Computed values

| Formula | Symmetry | Case | Functional | r2SCAN+U BTE 4ph share of heat-carrying phonon scattering at T = 150 K [%] |
|---|---|---|---|---|
| SrWO$_4$ | No. 230 | temperature: 150 | r²SCAN+U | 5.5 |